First-principles data

At the r2SCAN+rVV10 shifted to the HSE06 gap level, Ge3TeSe2 (P21/m) shows a computed E_onset − Eg of 0.79 eV, an absorption threshold for vertical transitions at α = 10 μm⁻¹ of 1.65 eV, a direct absorption coefficient at 589 nm of 27 per μm and an ideal solar conversion efficiency of a 0.5 micron thick PV cell without phonon-assisted absorption of 8.0 %. According to r2SCAN+U shifted to the HSE06 gap, Na4Fe2(PO4)3 (R-3c) has a computed E_onset − Eg of 0.00 eV, an absorption threshold for vertical transitions at α = 10 μm⁻¹ of 0.41 eV and a direct absorption coefficient at 589 nm of 0.00 per μm.